According to DFT-PBEsol, AlZn₄Ag₅ (space group #123) has a unit cell volume of 152.9 Å³ and a number of formula units Z of 1. At the DFT-r2SCAN level, AlLu₄N₃ (space group #194) shows a unit cell volume of 252.6 Å³ and a number of atoms in the cell of 16.